Calculated properties

When RbInHfCl6 (space group P-31c) is calculated with r2SCAN+rVV10, the calculated VBM–CBM gap is 2.99 eV.
When a (101) film of NbRh (about 11 Å thick, with V for the outermost Nb) is calculated with DFT (PBEsol) (remark: doubtful: the cells may differ in a second way, such as a distortion that only some of them made, so their differences needn't come from the stated change), the workfunction is 4.54 eV.
When the (010) facet of C<sub>4</sub>H<sub>6</sub>Mn<sub>2</sub>O<sub>6</sub> (space group #14) (outermost layer O (out of H<sub>2</sub>O), subsurface 2 H (out of H<sub>2</sub>O), O, C, Mn, C, HO, HO, C, Mn, C, O, H<sub>2</sub>O, H<sub>2</sub>O and O, from the bulk band edges) is calculated with r2SCAN+U+rVV10, the valence band maximum below the vacuum level is 4.87 eV.
When Zr<sub>4</sub>N (space group #221) is calculated with PET-OMat-S (machine-learned potential), the lowest optical phonon frequency at Γ (imaginary shown as negative) is 152.3 cm⁻¹.
We ran r2SCAN meta-GGA on AlMgLiF<sub>6</sub> (space group #150) (at 600 K) and found that its frequency ω at which the normalized cumulative κ<sub>L</sub> of 100 nm grains reaches 50% is 85 cm⁻¹ and its frequency ω at which the normalized cumulative κ<sub>L</sub> of 100 nm grains reaches 90% is 236 cm⁻¹.
When PdSr<sub>6</sub>Sb<sub>2</sub> (space group #189) is calculated with r2SCAN+rVV10, the V<sub>zz</sub> at the Pd nucleus is 7.51 ×10²¹ V/m², the η of the EFG at Pd is 0.00, the absolute value of eQV_zz/h at the palladium nucleus is 120 MHz, the highest-frequency Pd NQR line is 35.9 MHz, the V<sub>zz</sub> at the Sb nucleus is 0.07 ×10²¹ V/m² and the η of the EFG at Sb is 0.00.
When P63/mmc WSe2(0001) on C2/c SrAl4O7(110) is calculated with r2SCAN+rVV10 with HSE06 band edges, the valence band step from the substrate to the film is 1.50 eV and the conduction band step from the substrate to the film is -2.68 eV.
We ran r2SCAN+rVV10 on TlSrCuCl4 (space group P21/m) and found that its heat of formation is -1.76 eV atom⁻¹.
We ran PET-OMat-S (machine-learned potential) on ZnLiBa<sub>4</sub> (space group #123) and found that its lowest optical phonon frequency at Γ (imaginary shown as negative) is 25.49 cm⁻¹.
When LaI (space group P63/mmc) is calculated with r2SCAN+rVV10, the percent a-axis strain at 1% volumetric strain is 0.36 and the linear strain along c (%) per 1% increase in volume is 0.29.
We ran WC on D019 Ir<sub>3</sub>Mo (-1.5% biaxial strain in the (0001) plane, other dimensions held) (remark: doubtful: the average over energy may be far from the value at the Fermi level itself, and can even change the other way) and found that its mean density of states in a window of roughly ±0.2 eV centred on E<sub>F</sub> is 0.571 states/eV per atom.
When the (201) facet of GaSc<sub>2</sub>Si<sub>2</sub> (space group #127) is calculated with r2SCAN meta-GGA, the workfunction is 4.01 eV.
We ran HSE06+D3 on fcc Ar (space group Fm-3m) (at 2 GPa) and found that its calculated minimum direct band gap is 10.61 eV and its hole effective mass m<sub>h</sub>* harmonically averaged over directions is 1.950 m0. In experiments on Ar (fcc, Fm-3m) at ambient pressure, the band gap is 14.2 eV.
We ran a dielectric-dependent hybrid + SOC on β-In<sub>0.25</sub>Ga<sub>1.75</sub>O<sub>3</sub>/β-Al<sub>0.25</sub>Ga<sub>1.75</sub>O<sub>3</sub>, (010) orientation, at the in-plane lattice constant of β-Al<sub>0.25</sub>Ga<sub>1.75</sub>O<sub>3</sub> (remark: this method failed a lab check: barrier for holes) and found that its valence band step from the second layer to the first layer is -0.048 eV.
When AgLa<sub>2</sub>As<sub>2</sub>O (space group #12) (-0.8% uniaxial strain along [001]) is calculated with r2SCAN meta-GGA, the calculated VBM–CBM gap is 0.39 eV.
When CoNi<sub>3</sub> (space group #194) (+2.4% biaxial strain in the (0001) plane, other dimensions held) is calculated with HSE06 hybrid DFT, the calculated VBM–CBM gap is 0.00 eV.